{"compound": "c-boron nitride", "system": "Be_B-Be_B complex", "method": "hybrid DFT (HSE06)", "remark": "a level of Be_B–Be_B(0) may be missing", "transition level above valence band (0/-1) [eV]": 0.25, "transition level below conduction band (0/-1) [eV]": 5.54}
{"compound": "ZrSi (001) [Cmcm]/GaN (110) [F4̄3m] stack", "method": "r2SCAN+rVV10", "remark": "this method failed a lab check: work of separation", "work of separation [J/m²]": 2.18}
{"compound": "Ba3LuRu2O9", "space_group": "P63/mmc", "method": "DFT (r2SCAN)", "highest mode slope [cm-1/GPa]": 8.0, "highest mode Gruneisen parameter": 1.37, "least Gruneisen parameter of modes from 50 cm-1": 0.47, "bulk modulus [GPa]": 134}
{"compound": "CuCd₂GaTe₄", "space_group": "I4̄2m, no. 121", "method": "hybrid DFT (HSE06)", "magnetic moment [μB per atom]": 0.00}
{"compound": "Ce₂C₂Cl", "space_group": "C2/c, no. 15", "method": "DFT (r2SCAN)", "states at the Fermi level per eV per atom of its element (Ce 5d)": 0.13, "states at the Fermi level per eV per atom of its element (Ce 4f)": 0.99, "states at the Fermi level per eV per atom of its element (C 2p)": 0.078, "states at the Fermi level per eV per atom of its element (Cl 3p)": 0.011}
{"compound": "EuLa2O4I", "space_group": "P4/mmm", "method": "MACE-MPA-0 (machine-learned potential)", "formation energy [eV per atom]": -3.10}
{"compound": "SrTiSi₂O₇", "space_group": "Cmcm, no. 63", "method": "DFT (r2SCAN)", "depth of the self-trapped electron's level [eV]": 2.24, "electron self-trapping energy [eV]": 1.04, "self-trapping energy of an electron on a metal or metalloid [eV]": 1.04}
{"compound": "TmN (100) [Fm3̄m]/Lu₂O₃ (100) [Ia3̄]", "method": "r2SCAN+rVV10 with HSE06 band edges", "remark": "4f levels left out", "valence offset (film less substrate) [eV]": 2.26, "conduction offset (film less substrate) [eV]": -2.52}
{"compound": "C2H8AgAsF6N2", "space_group": "Pnma", "method": "r2SCAN+rVV10", "energy above hull [meV/atom]": 149, "cohesive energy [eV/atom]": 3.80, "density [g/cm³]": 2.91}
{"compound": "Kr", "space_group": "Fm-3m", "system": "at 3 GPa", "method": "DFT (LDA)", "hole mass (harmonic mean over directions) [m_e]": 1.219}
{"compound": "gamma′-vanadium pentoxide", "method": "DFT (r2SCAN)", "elastic constant (C44) [GPa]": 21.8, "elastic constant (C55) [GPa]": 25.7, "elastic constant (C66) [GPa]": 20.5}
{"compound": "Ti₃Ir", "space_group": "Immm, no. 71", "method": "DFT (r2SCAN)", "calculated band gap [eV]": 0.00, "expt.": "Ti3Ir (A15, Pm-3n): band gap = 0 eV (a metal, no gap)"}
{"compound": "CsBaZnF₆", "space_group": "Imma, no. 74", "method": "DFT (r2SCAN)", "electron density of states mass [m_e]": 11, "effective density of conduction states at 300 K [per cm³]": 9.2e+20, "hole mass [m_e]": 6.0, "hole density of states mass [m_e]": 15, "effective density of valence states at 300 K [per cm³]": 1.5e+21, "distance to the next valence band of its spin [eV]": 0.01}
{"compound": "MnAl₂TeO₈", "space_group": "Cmmm, no. 65", "method": "r2SCAN+U", "sizes of spin moments (with spin-orbit coupling, Mn) [μB]": 2.59}
{"compound": "TiMo₂NbTe₄Se₄", "space_group": "Pm, no. 6", "method": "mBEEF", "remark": "doubtful: it includes the strain energy of another functional's geometry", "energy of mixing from TiMo2NbSe8 and TiMo2NbTe8 in the Pmm2 structure [meV/atom]": 3.249}
{"compound": "Ga₅P₂As₂Sb(100) surface", "space_group": "C2, no. 5", "system": "8.9 Å slab", "method": "HISS", "surface electron affinity [eV]": 3.78}
{"compound": "D022 VPt₃(112) surface", "space_group": "I4/mmm, no. 139", "system": "VPt₃-terminated, with VPt₃ beneath", "method": "DFT (r2SCAN)", "work function [eV]": 5.16}
{"compound": "Pt2SeS3", "space_group": "C2/m", "method": "r2SCAN+rVV10", "hole density of states mass [m_e]": 3.5, "effective density of valence states at 300 K [per cm³]": 1.6e+20, "distance to the next valence band [eV]": 0.09}
{"compound": "CrGe₂F₆", "space_group": "C2/c, no. 15", "method": "hybrid DFT (HSE06)", "sizes of the largest moments within atomic spheres (Cr) [μB]": 3.15}
{"compound": "Cu₃In", "space_group": "Pmmn, no. 59", "method": "r2SCAN+SOC", "density of states within about 0.4 eV of the Fermi level [states/eV per atom]": 0.306}
{"compound": "Zn₃GeTe₂F₆", "space_group": "C2, no. 5", "method": "DFT (r2SCAN)", "electron Frohlich coupling": 1.28, "electron polaron binding [meV]": 39, "electron polaron mass [m_e]": 0.27, "hole Frohlich coupling": 2.34, "hole polaron binding [meV]": 74}
{"compound": "BiSc₃S₆(201̄) surface", "space_group": "P2₁/m, no. 11", "method": "DFT (r2SCAN)", "surface ionization energy [eV]": 5.42}
{"compound": "MgAl₂Si₂", "space_group": "P3̄m1, no. 164", "method": "DFT (r2SCAN)", "mean Bader basin volume (Mg) [Å³]": 6.7, "mean Bader basin volume (Al) [Å³]": 7.8, "mean Bader basin volume (Si) [Å³]": 36.5}
{"compound": "Ba₃SbBO₃", "space_group": "P6₃/mmc, no. 194", "system": "mobile electrons", "method": "HSE06 + spin-orbit coupling", "Seebeck coefficient at 300 K (doping 1e+18 per cm³) [μV/K]": -628, "Seebeck coefficient at 300 K (doping 1e+19 per cm³) [μV/K]": -430, "Seebeck coefficient at 300 K (doping 1e+20 per cm³) [μV/K]": -243, "Seebeck coefficient at 300 K (doping 1e+21 per cm³) [μV/K]": -93}